r2SCAN+U run on LaThMo2O7 in Imma finished: magnetic moment = 5.00 μB/formula unit
PBEsol run on SrPd2Bi2 in I4/mmm finished: total spin moment = 0.00 μB per formula unit